Simulation summary

Compound & Symmetry & Case & Theory & Remark & Result \\
\hline
monoclinic lithium lanthanum titanium oxide LiLa₃Ti₄O₁₂ & Cm & - & r2SCAN+rVV10 & - & G-modulus 89 GPa; Young's modulus E 230 GPa \\
orthorhombic gadolinium iridium germanide GdIrGe₂ & Immm & - & r²SCAN & - & elastic stiffness C44 71.2 GPa; elastic stiffness C55 40.1 GPa; elastic stiffness C66 63.5 GPa \\
triclinic C₄H₁₁NO₆P₂ & P1̄ & - & r2SCAN+rVV10 & - & effective electron mass at 25° to the a* axis 0.70 mₑ; electron m* at 20° relative to [111] 0.99 mₑ; electron m* at 12° relative to [11̄1] 1.2 mₑ \\
orthorhombic manganese tin sulfide MnSn₂S₄ & Imma & - & r²SCAN & - & magnetization 0.32 T; spin polarization ratio at the Fermi level 29 % \\
trigonal CdHgSeTe & P3m1 & uniaxial strain ε = +2.4% along [11̄00] & PBEsol & - & mean atomic volume 31.7 Å³ per atom \\
tetragonal Co₄Ge₃Mg₃SnZn & P4/nmm & - & r²SCAN & - & site magnetic moment (max.) 0.75 μB; magnetization 0.00 T; abs(P(E_F)) 0.00 %; E(lowest non-FM order) − E(FM) -9 meV per magnetic atom \\
Rb2Au3Sb4 & Fmmm & - & r²SCAN & - & bulk modulus B_0 12 GPa \\
monoclinic O₄RhSb & P2₁/c & - & r²SCAN & - & √⟨u_a²⟩ of Rh at 298 K 0.047 angstrom; rms vibrational amplitude of Rh in the b direction at 298 K 0.050 angstrom; rms displacement of Rh along c at 298 K 0.048 angstrom; √⟨u_a²⟩ of Sb at 298 K 0.049 angstrom; rms vibrational amplitude of Sb in the b direction at 298 K 0.051 angstrom; rms displacement of Sb along c at 298 K 0.049 angstrom \\
orthorhombic uranium tantalum oxide U₂Ta₆O₁₉ & Cmcm & - & HSE06 & - & calculated direct band gap 2.43 eV \\
FeCoP2 & Pmc21 & - & r²SCAN & - & total magnetic moment per atom 0.06 Bohr magnetons per atom \\
orthorhombic La-Ag-Zn compound LaAgZn & Imm2 & - & r²SCAN & - & number of electrons in occupied 3d states per Zn atom 9.9; Zn 3d-band center vs. E_F (occupied states) -7.28 eV \\
monoclinic Al-Ni-Cu compound AlNi₂Cu₅ & C2/m & at a pressure of 15 GPa & PET-OMAD-S (machine-learned potential) & - & mean atomic volume 10.5 Å³ per atom \\
ferroelectric strontium bismuth niobium oxide & - & N(O), 8b (0.08 0.48 0.2), allowed μ_i giving the lowest defect E_form & r2SCAN with HSE06 band edges & further charges may be stable & defect formation energy at the valence band maximum (q = +3) -0.26 eV; defect formation energy at the valence band maximum (q = +2) 1.17 eV; defect formation energy at the valence band maximum (q = +1) 2.67 eV; defect formation energy at the valence band maximum (q = 0) 3.94 eV; defect formation energy at the valence band maximum (q = -1) 5.18 eV \\
C20H28CuN10O8 & P-1 & - & r2SCAN+rVV10 & - & conduction-band density-of-states effective mass 15 mₑ; N_c at room temperature 1.5e+21 per cm³; energy separation to the next conduction band of the same spin 1.56 eV; exchange splitting between the conduction band minima of the two spin channels 1.57 eV; valence band DOS mass 15 mₑ; effective density of states for holes at room temperature 1.4e+21 per cm³ \\
Pmmn Cu₃Al (100)/Fm3̄m CaF₂ (111) stack & - & - & r2SCAN+rVV10 & this method failed a lab check: work of separation & work of separation 0.504 J/m2 \\
La2AgAu4Ge3 & P-4m2 & - & r²SCAN & - & real relative permittivity (n² − k²) at 633 nm 0.68; imaginary relative permittivity (2nk) at 633 nm 23 \\
monoclinic copper zinc gallium selenide CuZnGaSe₃ & Cm & N(Se), Wyck. 2a, frac. coords. 0.16 0 0.42, most defect-favoring growth limit & r2SCAN with HSE06 band edges & - & defect formation energy at the valence band maximum (q = 0) 2.44 eV; defect formation energy at the valence band maximum (q = -1) 2.49 eV \\
tetragonal Hg-1201 (Ba₂CuHgO₄) & P4/mmm & - & r²SCAN & - & conduction-band density-of-states effective mass 2.0 mₑ; N_c at room temperature 7e+19 per cm³; energy separation to the next conduction band of the same spin 0.22 eV; hole mass 0.50 mₑ; valence band DOS mass 2.1 mₑ; effective density of states for holes at room temperature 7.6e+19 per cm³ \\
YFe4Ga & F-43m & - & r²SCAN & - & EFG V_zz (Y) 0.00 ×10²¹ V/m²; EFG V_zz (Fe) -8.51 ×10²¹ V/m²; EFG asymmetry parameter η at the Fe site 0.00; EFG V_zz (Ga) 0.00 ×10²¹ V/m² \\
Cd2B2O5 & P-1 & Li on Cd's site, site 2i at 0.23 0.35 0.09, in the growth that favours it most & r2SCAN with HSE06 band edges & further charges may be stable & defect formation energy at the valence band maximum (q = 0) 1.77 eV; defect formation energy at the valence band maximum (q = -1) 3.19 eV \\
Na2TaBiO6 & R3 & Ge substituting for Bi, 1 in 4 & HISS & - & calculated largest energy gap near the Fermi level 3.422 eV; calculated energy gap between occupied and unoccupied states 0.000 eV \\
Sr3Al2Ge2 & Immm & - & r²SCAN & - & median phonon energy weighted by contribution to the resistivity at 77 K 14 meV \\
tetragonal Ba-Ir-Sn compound BaIr₂Sn₂ & I4/mmm & - & r²SCAN & - & calculated energy gap 0.00 eV \\
orthorhombic Sc-Mg-Al compound Sc₆MgAl₅ & Cmmm & - & r²SCAN & - & elastic stiffness C44 92.4 GPa; elastic stiffness C55 93.5 GPa; elastic stiffness C66 16.6 GPa \\